DFT results

- Nb3Te4 [P63/m]: DFT (r2SCAN) volume of the unit cell 370.6 Å³, number of atoms in the cell 14, volume per atom 26.47 Å³
- V3Ru3Pt2 [Pmmm]: DFT (r2SCAN) volume of the conventional unit cell 110.9 Å³, number of atoms in the cell 8
- Cs3TlCl4 [R3m]: DFT (r2SCAN) unit cell volume (hexagonal axes) 990.0 Å³, number of formula units Z 3
- Hg2Cd [P63/mmc]: r²SCAN+rVV10 unit cell volume (6 atoms) 138.1 Å³
- FeCoPd2P2 [P-4m2]: r²SCAN-L unit cell volume 76.57 Å³, number of formula units Z 1
- CGe2Si5 [P3m1]: DFT (LDA) unit-cell volume 142.1 Å³, number of formula units Z 1
- Sc4Si3 [Cmcm]: DFT (r2SCAN) cell volume V (28 atoms) 531.2 Å³, volume per atom 18.97 Å³
- InGa4P5 [R3m]: hybrid DFT (HSE06) cell volume (hexagonal axes) 642.7 Å³, number of formula units Z 3